Calculated properties

Formula  Symmetry  System  Method  Result
Rb2UCl4F2  C2/m  -  r²SCAN+U shifted to the HSE06 gap  lowest photon energy with direct absorption coefficient α_dir ≥ 1 μm⁻¹ 5.29 eV; calculated blueshift of the absorption onset from the bandgap 1.73 eV; lowest photon energy with direct absorption coefficient α_dir ≥ 10 μm⁻¹ 6.14 eV; 589 nm absorption coefficient due to k-conserving transitions 0.00 per μm; limiting efficiency of a 0.5-micrometre-thick solar cell based on the direct absorption spectrum 0.0 %
RbCaBr3  Pnma  (100) facet, terminated by 2 Br, with Rb beneath, from the bulk band edges  HSE06  surface electron affinity 2.17 eV